Within r²SCAN, Fe3Si2Te6 [P-31c] (remark: the magnetic order is undecided) is found to have a magnetic moment of 0.36 Bohr magnetons per atom.